Simulation summary

tetragonal Al4 Cu1 Ni5 (space group No. 123) by DFT-r2SCAN => conventional cell volume (10 atoms) 115.5 Å³
cubic P1 W1 (space group No. 225) by DFT-PBE => unit cell volume 121.6 Å³, number of formula units Z 4
monoclinic H2 K1 O4 P1 (space group No. 9) by DFT-r2SCAN => conventional cell volume 1560 Å³, number of atoms in the cell 128
tetragonal As4 Cr1 V3 Zr4 (space group No. 123) by DFT-r2SCAN => volume of the unit cell (Z = 2) 404.9 Å³
monoclinic ordered Hf0.5Ti0.5Se1.5S0.5 (space group No. 5) by r2SCAN+rVV10 => unit-cell volume 553.4 Å³, number of atoms in the cell 24
orthorhombic Ga1 Sb1 Se5 Sr2 (space group No. 36) by r2SCAN+rVV10 => unit cell volume 963.0 Å³, number of atoms in the cell 36
cubic Ag1 Pt6 Sb1 (space group No. 225) by r2SCAN+D3(BJ) => conventional cell volume (Z = 4) 505.9 Å³
rhombohedral As1 Cd1 Ge1 P1 (space group No. 160) by PET-MAD-S 1.6 (machine-learned potential) => unit cell volume (hexagonal axes) 294.5 Å³, number of formula units Z 3
Rh2NiAl3 (space group P4/mmm) by DFT-r2SCAN => conventional cell volume (6 atoms) 76.48 Å³, volume per atom 12.75 Å³
gray tin (Sn) by DFT-PBEsol => volume of the unit cell 278.6 Å³, number of atoms in the cell 8
rhombohedral H6 Pd1 Sr1 (space group No. 166) by rMS-RPBEl => cell volume (hexagonal axes) 262.9 Å³, number of formula units Z 3, volume per atom 10.95 Å³
HgHfF6 (space group P-31c) by DFT-HSE06 => cell volume V (Z = 2) 292.5 Å³
trigonal As1 In6 P4 Sb1 (space group No. 156) by rMS-RPBEl => conventional cell volume (12 atoms) 338.9 Å³, volume per atom 28.24 Å³
hexagonal Mn3 Sn1 (space group No. 194) by HSEsol => volume of the unit cell (8 atoms) 140.9 Å³, volume per atom 17.61 Å³
tetragonal ordered CoGa0.8Al0.2 (space group No. 123) by DFT-PBEsol => cell volume 114.1 Å³, number of atoms in the cell 10
LaO (space group Fm-3m) by DFT-PBEsol => unit-cell volume 132.0 Å³, number of formula units Z 4
trigonal C1 Hf1 Pb1 Sn1 (space group No. 156) by SevenNet-0 (machine-learned potential) => cell volume V 180.3 Å³, number of atoms in the cell 8
orthorhombic Al4 Ir1 Ni2 Rh1 (space group No. 25) by DFT-PBEsol => unit cell volume (8 atoms) 100.7 Å³
Na6Pd2As (space group P-62m) by DFT-r2SCAN => volume of the conventional unit cell (9 atoms) 192.5 Å³
CrIrNi (space group P21/m) by MACE-MPA-0 (machine-learned potential) => volume of the conventional unit cell (Z = 2) 73.82 Å³
tetragonal Ag1 Te2 Y1 (space group No. 113) by r2SCAN+rVV10 => volume of the unit cell (8 atoms) 234.4 Å³
monoclinic Au1 S1 (space group No. 15) by DFT-r2SCAN => volume of the conventional unit cell (Z = 4) 162.4 Å³
orthorhombic La1 Pt3 Rh2 (space group No. 65) by DFT-r2SCAN => cell volume V (12 atoms) 217.3 Å³
hexagonal Nb3 S6 V1 (space group No. 182) by DFT-r2SCAN => conventional cell volume 356.0 Å³, number of formula units Z 2